DFT results

Task: estimate the r2SCAN + SOC result for Ni3Pt4Ga2 (No. 12).
Answer: magnetic anisotropy constant 1.47 MJ/m³, magnetic anisotropy energy 0.37 meV per magnetic atom, magnetic anisotropy field 18 T, magnetic hardness parameter 6.75 and spin magnetisation 0.20 T

Task: estimate the r2SCAN + SOC result for BiCrHfO6 (No. 102).
Answer: magnetic anisotropy constant -0.14 MJ/m³ and magnetic anisotropy energy -0.095 meV per magnetic atom